Computed values

Pd (111) coating on ZnTiO3 (10−14) by r²SCAN+rVV10 with HSE06 band edges => n-SBH 1.90 eV